Computed values

| Crystal | Space group | Functional | Result |
|---|---|---|---|
| MgZnO₂ | Cm, monoclinic | rigid-ion Morse (force field) | cell volume V 380.3 Å³; number of formula units Z 8 |
| Ba₃ScTe₂O₉ | P3̄m1, trigonal | DFT (r2SCAN) | unit cell volume 224.1 Å³; number of formula units Z 1 |
| TlGdBeF₆ | P2₁/m, monoclinic | DFT (r2SCAN) | cell volume 255.6 Å³; number of atoms in the cell 18; volume per atom 14.20 Å³ |
| copper zinc tin sulfide | I4̄, tetragonal | DFT (r2SCAN) | unit cell volume (Z = 2) 317.2 Å³ |
| ZnSnO₂ | C2/m, monoclinic | r²SCANh | unit cell volume (32 atoms) 486.7 Å³ |
| Mg₂CuGa₃ | Pmm2, orthorhombic | PET-OMat-S (machine-learned potential) | conventional cell volume 105.9 Å³; number of formula units Z 1 |
| NbS₂Cl₂ | C2/m, monoclinic | SCAN | cell volume V (20 atoms) 448.0 Å³ |
| SnPbSSe | P2/m, monoclinic | AM05 | volume of the conventional unit cell (Z = 2) 215.0 Å³ |